VAu₇ in Fm3̄m was studied in DFT (PBEsol), where its conventional cell volume (32 atoms) equals 537.8 Å³. Within r²SCAN+rVV10, BaAuH in P63/mmc is found to have a volume of the conventional unit cell of 133.0 Å³ and a number of formula units Z of 2. Within DFT (PBEsol), TiNiCo₂Al₁₀ in I4/mmm is found to have a unit cell volume (Z = 2) of 410.4 Å³ and a volume per atom of 14.66 Å³. Tl₂MnFeCl₆ in C2/m was studied in r²SCAN+U+rVV10, where its unit-cell volume equals 483.6 Å³ and its number of formula units Z equals 2. Cu₂CdSnO₄ in C2/m was studied in MACE-MPA-0 (machine-learned potential), where its unit cell volume (Z = 2) equals 236.0 Å³ and its volume per atom equals 14.75 Å³. Within r2SCAN meta-GGA, Cu₂AgAl₂ in P4/mbm is found to have a volume of the unit cell (Z = 2) of 141.7 Å³. Ba2CaTi3O9 in Amm2 was studied in r2SCAN meta-GGA, where its unit cell volume (30 atoms) equals 375.3 Å³ and its volume per atom equals 12.51 Å³. full-Heusler Ni₂MnSn was studied in r2SCAN meta-GGA, where its unit cell volume equals 218.1 Å³ and its number of atoms in the cell equals 16. TaNbO₅ in I4mm was studied in DFT (PBE), where its unit cell volume (14 atoms) equals 268.7 Å³. Within HSE12, Ba₂V₃O₉ in P2₁ is found to have a unit cell volume of 419.8 Å³, a number of formula units Z of 2 and a volume per atom of 14.99 Å³. Within MACE-MPA-0 (machine-learned potential), Ni₄In₅ in I4/mmm is found to have a cell volume (18 atoms) of 312.1 Å³. La24LuGa7O48 in Cm was studied in r²SCANh, where its conventional cell volume equals 2536 Å³, its number of atoms in the cell equals 160 and its volume per atom equals 15.85 Å³. Within MACE-MPA-0 (machine-learned potential), Na₃AgGe₂S₆ in P1 is found to have a cell volume V of 300.3 Å³, a number of atoms in the cell of 12 and a volume per atom of 25.02 Å³. MgY₃Sn₂ in P4/mmm was studied in vdW-DF2, where its volume of the conventional unit cell equals 170.6 Å³, its number of atoms in the cell equals 6 and its volume per atom equals 28.43 Å³. CuGe₄ in P3₁21 was studied in DFT (PBEsol), where its unit cell volume (15 atoms) equals 261.7 Å³. Within r²SCAN+rVV10, TiNiIrSn in I4̄m2 is found to have a unit cell volume (8 atoms) of 119.7 Å³ and a volume per atom of 14.96 Å³. Within DFT-LDA, wurtzite AlN in P63mc is found to have a volume of the conventional unit cell (Z = 2) of 41.00 Å³ and a volume per atom of 10.25 Å³. Within DFT (PBEsol), SnS₂ (tin(IV) sulfide) in I4̄2d is found to have a volume of the conventional unit cell of 332.3 Å³, a number of atoms in the cell of 12 and a volume per atom of 27.69 Å³. Within r2SCAN meta-GGA, Ni₂Si (dinickel silicide) in Fm3̄m is found to have a unit-cell volume (Z = 4) of 145.8 Å³. Within HSE06+D3, WMo₂Te₆ in P6̄m2 is found to have a volume of the conventional unit cell of 229.0 Å³ and a number of atoms in the cell of 9. Within DFT (PBEsol), CsKNa3H5 in Cm is found to have a unit cell volume of 390.7 Å³ and a number of formula units Z of 2. Within DFT (PBEsol), SnSiC₂ in Pmm2 is found to have a volume of the unit cell (4 atoms) of 57.80 Å³. Within DFT (PBEsol), La₁₂Sn₃Al in P4/mmm is found to have a unit-cell volume of 480.2 Å³ and a number of formula units Z of 1. Within r2SCAN meta-GGA, Sc₄Zn in I4/mmm is found to have a unit cell volume (Z = 2) of 226.6 Å³. Within DFT (PBEsol), SrMg₂As₂O₈ in R3̄ is found to have a cell volume (hexagonal axes) of 472.4 Å³, a number of atoms in the cell of 39 and a volume per atom of 12.11 Å³. Sn₂SeS in P2₁/m was studied in vdW-DF-cx, where its cell volume V (8 atoms) equals 200.2 Å³. BiGe₂InTe₅ in P3m1 was studied in rev-vdW-DF2, where its volume of the unit cell equals 271.6 Å³, its number of atoms in the cell equals 9 and its volume per atom equals 30.18 Å³. Within r2SCAN meta-GGA, SrLaAgGe in F4̄3m is found to have a unit cell volume (Z = 4) of 442.1 Å³ and a volume per atom of 27.63 Å³. BaPb2F6 in Immm was studied in r²SCAN+U, where its volume of the conventional unit cell equals 325.8 Å³ and its number of atoms in the cell equals 18. Nb2Ge in P-62m was studied in r2SCAN meta-GGA, where its cell volume V equals 154.1 Å³ and its number of formula units Z equals 3. HfTi₂N₃ in P3̄m1 was studied in PET-OMat-S (machine-learned potential), where its unit cell volume (Z = 1) equals 62.17 Å³. Within r2SCAN meta-GGA, Sc₃Ge₄ in Cmcm is found to have a unit cell volume of 530.9 Å³, a number of formula units Z of 4 and a volume per atom of 18.96 Å³.